{"compound": "monoclinic La₂PtSi₂", "space_group": "C2/m, no. 12", "method": "DFT (r2SCAN)", "mean Bader basin volume (La) [Å³]": 22.9, "mean Bader basin volume (Pt) [Å³]": 27.1, "mean Bader basin volume (Si) [Å³]": 22.9}
{"compound": "boron carbide (B₁₃C₂)", "system": "at 600 K", "method": "DFT (r2SCAN)", "cubic forces at classical thermal displacements percent of harmonic": 20, "four phonon percent of heat carrying phonons scattering": 4, "tunnelling percent of conductivity": 2}